According to r2SCAN meta-GGA, Mn2FeAuN (space group P4/mmm, No. 123) has an electronic density of states N(EF) with SO coupling of 0.32 per eV per atom.